First-principles data

Crystal	Symmetry	Theory	Remark	Result
amorphous zirconia–crystalline Ta3Nb interface, with 7 O/nm² at the interface	-	r2SCAN with HSE06 band edges	a learned potential made the glass; doubtful	hole Schottky barrier 3.95 eV
Ag3Sn2Si3P6	I-43m, No. 217	the study of doping limits (r2SCAN, against HSE06's band edges)	-	n-type doping limit (E_CBM − EF) 0.16 eV